Simulation summary

Q: What does SevenNet-l3i5 (machine-learned potential) give for K2TeCl4 in I4/mmm, #139?
A: The unit cell volume is 458.1 Å³ and the number of atoms in the cell is 14.

Task: estimate the PBE result for layered perovskite caesium antimony bromide.
Answer: unit cell volume 571.1 Å³ and number of formula units Z 1

Q: What does rev-vdW-DF2 give for β-SnS in Cmcm?
A: The unit cell volume is 193.0 Å³ and the number of atoms in the cell is 8.

Q: What does r2SCAN give for monoclinic NiP2 in C2/c?
A: The unit cell volume (Z = 4) is 176.3 Å³ and the volume per atom is 14.69 Å³.

Q: What does PET-MAD-S 1.6 (machine-learned potential) give for tetragonal strontium titanium oxide?
A: The unit cell volume is 238.2 Å³ and the number of formula units Z is 4.

Task: estimate the PET-MAD-S 1.6+D3(BJ) (machine-learned potential) result for CdHgSeTe in I2_12_12_1, #24.
Answer: unit cell volume 507.1 Å³ and number of formula units Z 4

Q: What does rev-vdW-DF2 give for Al6Se5S in P3m1?
A: The unit cell volume (Z = 1) is 293.8 Å³.

Q: What does vdW-DF3-opt1 give for intermetallic Ru2Al3Ga in C2, #5?
A: The unit cell volume is 166.8 Å³ and the number of atoms in the cell is 12.

Q: What does r2SCAN give for yttrium nickel hafnium nitride (Y3NiHfN5) in C2/m, #12?
A: The unit cell volume (Z = 4) is 508.8 Å³.

Task: estimate the r2SCAN result for intermetallic V2ZnSn2 in I4/mmm, #139.
Answer: unit cell volume (10 atoms) 177.6 Å³

Task: estimate the PBEsol result for In4As3Sb in Pmm2, #25.
Answer: unit cell volume 238.3 Å³ and number of formula units Z 1

Task: estimate the r²SCAN+U result for Ni-diopside (CaNiSi2O6).
Answer: unit cell volume 437.2 Å³, number of atoms in the cell 40 and volume per atom 10.93 Å³

Task: estimate the PBE result for Zr2NbCN2 in P3m1.
Answer: unit cell volume (6 atoms) 71.29 Å³

Task: estimate the r2SCAN result for NaHf2TaN4 in P63/mmc.
Answer: unit cell volume 190.4 Å³ and number of atoms in the cell 16

Q: What does TPSS give for Ti2NiB2 in P4/mbm?
A: The unit cell volume is 102.9 Å³ and the number of formula units Z is 2.

Q: What does r²SCAN+D4 give for Cd(IO3)2 in P212121?
A: The unit cell volume (36 atoms) is 562.7 Å³.

Task: estimate the r2SCAN result for PbFI in P4/nmm, #129.
Answer: unit cell volume (Z = 2) 166.4 Å³

Task: estimate the MACE-MPA-0 (machine-learned potential) result for intermetallic SrMgZn in P4/nmm, #129.
Answer: unit cell volume (6 atoms) 168.9 Å³

Task: estimate the PBE+D3(BJ) result for WSTe in P-6m2, #187.
Answer: unit cell volume (Z = 2) 123.3 Å³ and volume per atom 20.55 Å³

Task: estimate the r2SCAN result for cesium lithium aluminum chloride (Cs2LiAlCl6) in Fm-3m, #225.
Answer: unit cell volume (Z = 4) 1031 Å³ and volume per atom 25.77 Å³

Task: estimate the SOGGA11 result for intermetallic RhMn in Pm-3m, #221.
Answer: unit cell volume 28.51 Å³, number of formula units Z 1 and volume per atom 14.25 Å³

Q: What does optB88-vdW give for L12 titanium trialuminide in Pm-3m, #221?
A: The unit cell volume is 62.83 Å³ and the number of atoms in the cell is 4.

Task: estimate the PBEsol result for RbK2TeH in P4/mmm, #123.
Answer: unit cell volume (5 atoms) 155.5 Å³

Q: What does HSE06 give for intermetallic Sc2NiTl in P4/mmm, #123?
A: The unit cell volume (Z = 1) is 77.51 Å³.

Q: What does r²SCAN+D3(BJ) give for strontium aluminum arsenide (Sr3Al2As4) in C2/c, #15?
A: The unit cell volume (Z = 4) is 953.7 Å³.

Q: What does PBEsol give for SnGeTe2 in Cm, #8?
A: The unit cell volume is 226.9 Å³ and the number of formula units Z is 2.

Task: estimate the r2SCAN result for YAuSi in P63/mmc.
Answer: unit cell volume (Z = 2) 124.1 Å³

Task: estimate the RPBE result for Sn2GeSi in P-4m2, #115.
Answer: unit cell volume 118.8 Å³, number of formula units Z 1 and volume per atom 29.70 Å³

Task: estimate the r²SCAN+rVV10 result for cubic rubidium cadmium trifluoride in Pm-3m, #221.
Answer: unit cell volume 85.61 Å³, number of atoms in the cell 5 and volume per atom 17.12 Å³

Q: What does r2SCAN give for intermetallic Ag2Zn3Al3 in R32, #155?
A: The unit cell volume (hexagonal axes, 24 atoms) is 378.7 Å³ and the volume per atom is 15.78 Å³.

Q: What does PET-OMat-S (machine-learned potential) give for intermetallic La2InCd in P4/mmm, #123?
A: The unit cell volume (Z = 1) is 123.4 Å³.

Task: estimate the r²SCAN+rVV10 result for potassium lithium cadmium telluride (KLiCdTe2) in I-4m2, #119.
Answer: unit cell volume 306.3 Å³ and number of formula units Z 2